Simulation summary

Q: What does r²SCAN give for Sc2Ru3Ga3 in Pmmm, #47?
A: The atomic volume is 15 Å³ per atom.

Q: What does r²SCAN give for Ti4AuZnN2 in P-6m2, #187?
A: The interband part of Im ε(ω) at a photon energy of 0.5 eV is 60, the interband part of Im ε(ω) at a photon energy of 0.75 eV is 57, the interband part of Im ε(ω) at a photon energy of 1 eV is 49, the interband part of Im ε(ω) at a photon energy of 1.25 eV is 37, the interband part of Im ε(ω) at a photon energy of 1.5 eV is 25 and the interband part of Im ε(ω) at a photon energy of 2 eV is 18.

Q: What does r²SCAN give for Zr4CuAl2 in I4mm?
A: The spectral width of the hyperbolic regime is 0.00 eV and the mean ε2 over 800–2500 nm (interband only, no Drude term) is 50.

Task: estimate the HSE06 result for 2H-AgNiO2 in P63/mmc.
Answer: theoretical bandgap Eg for a single spin orientation 3.29 eV